| formula | symmetry | theory | remark | result |
|---|---|---|---|---|
| CoHfO6Sr2 | P4/mmm, No. 123 | r2SCAN+U | - | field gradient Vzz (Sr) -0.47 ×10²¹ V/m²; field gradient's asymmetry (Sr) 0.00; quadrupole coupling size (Sr) 3.45 MHz; highest NQR line (Sr) 0.575 MHz; field gradient Vzz (Co) 9.50 ×10²¹ V/m²; field gradient's asymmetry (Co) 0.00 |
| monoclinic potassium hexafluoroyttrate | - | DFT (r2SCAN) | - | electrons per atom (filled shells, K 3p) 6.0; band centre from the valence band top (filled shells, K 3p) -9.21 eV; electrons per atom (filled shells, Y 4d) 1.0; band centre from the valence band top (filled shells, Y 4d) -1.19 eV; electrons per atom (filled shells, F 2p) 5.7; band centre from the valence band top (filled shells, F 2p) -0.59 eV |
| Fe3Ir | Immm, No. 71 | DFT (r2SCAN) | - | reflectance (450 nm) 51 %; reflectance (550 nm) 54 %; reflectance (633 nm) 56 %; reflectance (650 nm) 56 % |
| Ag2K2S4Ti | C222, No. 21 | DFT-PBEsol | - | volume 24.2 Å³ per atom |
| VInSn4 | P4/mcc | DFT (r2SCAN) | The state that began with all its spins parallel has lost its moments, and lies 100 meV per spin above this order in r2SCAN, which is far less than parallel spins do in the model. So its spins don't follow the model, and none of these values can be relied on | mean field temperature 1170 K; Curie Weiss temperature -1250 K; magnon bandwidth 374 meV; fastest magnon speed 180 km/s |
| RbInGeBr6 | P312 | DFT (r2SCAN) | without LO-TO splitting | highest zone-center phonon 194 cm⁻¹ |
| InKO2 | R-3m, No. 166 | r2SCAN+rVV10 | - | density 5.40 g/cm³; energy above competing phases -136 meV/atom; cohesive energy 4.20 eV/atom |
| RhSn2 | I4/mcm, No. 140 | DFT (r2SCAN) | - | absorption of a small sphere in water (400 to 700 nm) 14 μm²/μm³; absorption of a small sphere in water (700 to 1350 nm) 5.1 μm²/μm³ |